Simulation summary

Ti3AlO (Pm-3m, No. 221) by DFT (r2SCAN) => net magnetic moment 1.41 μB/formula unit
zincblende CrN by DFT (r2SCAN) => net magnetic moment 2.13 μB/formula unit
Ca6Cu22Ga (Fm-3m, No. 225) by DFT (r2SCAN) => net magnetic moment 0.00 μB/formula unit
MAX-phase V2GeC by vdW-DF2 => net magnetic moment 0.00 μB/formula unit
Sr7Ag8Cr(AsO4)8 (P1) by hybrid DFT (HSE06) (remark: the magnetic order is undecided) => net magnetic moment 4.00 μB/formula unit
BaSbF (Imm2, No. 44) by rev-vdW-DF2 => net magnetic moment 0.00 μB/formula unit
RuCoAl (Cmcm) by HSE12 (remark: another spin order may be lower) => net magnetic moment 2.85 μB/formula unit
2H-GdI2 by r2SCAN+rVV10 => net magnetic moment 0.00 μB/formula unit
BaCo2Bi2O (P4/mmm) by DFT (PBE) (remark: another spin order may be lower) => net magnetic moment 3.34 μB/formula unit
LiCa2LuO4 (Fmm2) by DFT (r2SCAN) => net magnetic moment 0.00 μB/formula unit
SrAuP (P63/mmc, No. 194) by DFT (r2SCAN) => net magnetic moment 0.00 μB/formula unit
Y2Co3Ga (P63/mmc, No. 194) by DFT (r2SCAN) => net magnetic moment 3.98 μB/formula unit